DFT results

## Cs$_{6}$Ta$_{5}$NbBrF$_{35}$ (#1)
derived from HSE06, and from the study of self-trapping (r2SCAN+rVV10, with the carrier's self-interaction removed) results
calculated band gap E$_{g}$ less the depth of the STH state: 1.21 eV